First-principles data

HSE06@PBE run on tetragonal SiSe2 (space group I-42d, tetragonal), at the lattice parameters of GeSe2 finished: computed energy gap = 3.25 eV [expt.: unstrained SiSe2 (phase not stated): band gap 2.4 eV]
DFT-r2SCAN run on TaNbN3 (space group R-3), (01-12) surface finished: work function Φ = 3.84 eV
DFT-r2SCAN run on B3P2Sb (space group Imm2) finished: lowest Γ-point phonon frequency excluding acoustic modes (imaginary reported as negative) = 184.4 cm⁻¹, average lattice thermal conductivity at 300 K = 140.7 W/(m K), mean phonon thermal conductivity κph at 300 K, excluding phonon-isotope scattering = 156.5 W/(m K)
the Bethe-Salpeter equation for an X-ray absorption spectrum (on r2SCAN's bands) run on tetragonal BiNdOS2 (space group P4/nmm, tetragonal) finished: Bethe–Salpeter O 1s photoabsorption cross section at the lowest-energy peak = 0.96 Mb
DFT-r2SCAN run on Sr3CaIr2O9 (space group P21/c) (remark: may be too low, without LO-TO splitting) finished: largest phonon frequency in the Brillouin zone = 767 cm⁻¹
DFT-r2SCAN run on orthorhombic Al11Ni6La5 (space group Cmmm, orthorhombic) finished: occupation n_3p per Al atom = 2.2, mean energy of the filled aluminum 3p states measured from the Fermi level = -3.03 eV
DFT-HSE06 run on rhombohedral MnSrF6 (space group R-3m, rhombohedral), (10-10) facet, outermost layer F, subsurface 2 F and SrMn, from the bulk band edges finished: VBM depth below vacuum = 10.98 eV
r2SCAN+rVV10 run on triclinic ZrBr2 (space group P-1, triclinic) finished: closest Zr–Br contact distance = 2.63 Å
HSE06+SOC run on rhombohedral GeAs2Te4 (space group R-3m, rhombohedral), electrons finished: absolute Seebeck coefficient S(T = 600 K) at doping level N = 1e+19 cm⁻³ = -334 uV/K, absolute Seebeck coefficient S(T = 600 K) at doping level N = 1e+20 cm⁻³ = -186 uV/K, absolute Seebeck coefficient S(T = 600 K) at doping level N = 1e+21 cm⁻³ = -104 uV/K
DFT-r2SCAN run on monoclinic Rh3Ac4 (space group C2/m, monoclinic) finished: DOS at the Fermi level (SOC included) = 0.59 per eV per atom
r2SCAN+rVV10 run on Cs2Tl3InBr6 (space group C2/m) finished: formation energy from the elements = -1.23 eV/atom
r2SCAN with HSE06's shift run on amorphous Zr0.44Mg0.31Hf0.25O1.381N0.206 (remark: a learned potential made the glass) finished: computed Eg (Tauc) = 4.17 eV, RI at 633 nm = 2.141